Q: What does DFT-r2SCAN give for Sc2CoRu in P4/mmm?
A: The incompressibility is 119 GPa.

Q: What does r²SCAN+rVV10 give for SrHfSe3 in Cmcm?
A: The incompressibility is 65 GPa.

Q: What does PET-OMat-S (machine-learned potential) give for Co2Ni3Pt3Al4 in Pm (1/1 superlattice)?
A: The incompressibility is 168 GPa.

Task: estimate the DFT-r2SCAN result for Sc3MgPd2 in P4/mmm.
Answer: incompressibility 80 GPa

Task: estimate the DFT-r2SCAN result for α-BaZn2As2.
Answer: incompressibility 59 GPa

Task: estimate the DFT-r2SCAN result for Cu3AgBe2 in Imm2.
Answer: incompressibility 141 GPa

Q: What does r²SCAN+rVV10 give for Bi2InS4 in R-3m?
A: The incompressibility is 36 GPa.

Task: estimate the r²SCAN+rVV10 result for SrPbSeS in P4/mmm.
Answer: incompressibility 54 GPa

Task: estimate the DFT-r2SCAN result for post-perovskite CaPtO3.
Answer: incompressibility 170 GPa

Q: What does DFT-r2SCAN give for MnScGaS4 in Pnma?
A: The incompressibility is 71 GPa.

Q: What does DFT-PBEsol give for Cd2AgInS4 in Cm?
A: The incompressibility is 60 GPa.

Q: What does DFT-r2SCAN give for HfNbB3 in Cmcm?
A: The incompressibility is 265 GPa.

Task: estimate the r²SCAN+U+rVV10 result for Li3CrV2O6 in C2/m.
Answer: incompressibility 136 GPa

Task: estimate the DFT-r2SCAN result for Ba2AgSi3 in Fddd.
Answer: incompressibility 55 GPa

Q: What does DFT-PBEsol give for Ba6Sr4Ac2Cu3O6N6 in Immm?
A: The incompressibility is 76 GPa.

Q: What does DFT-r2SCAN give for HfNbZn4 in F-43m?
A: The incompressibility is 136 GPa.

Q: What does DFT-r2SCAN give for KBiF6 in P42/mcm?
A: The incompressibility is 21 GPa.

Q: What does PET-OMat-S (machine-learned potential) give for Ti3NbSi2 in Fmm2?
A: The incompressibility is 152 GPa.

Q: What does DFT-r2SCAN give for AgSeF5 in Cc?
A: The incompressibility is 17 GPa.

Q: What does r²SCAN+U give for CaLaNiFeO6 in Pc?
A: The incompressibility is 165 GPa.

Q: What does DFT-r2SCAN give for CaNiGa6 in P4/mmm?
A: The incompressibility is 79 GPa.

Q: What does r²SCAN+rVV10 give for C8H12N2NiO4S2 in P21?
A: The incompressibility is 16 GPa.

Task: estimate the r²SCAN+rVV10 result for UO3 in P-3m1.
Answer: incompressibility 56 GPa

Q: What does DFT-r2SCAN give for HfCoGa in P-62m?
A: The incompressibility is 156 GPa.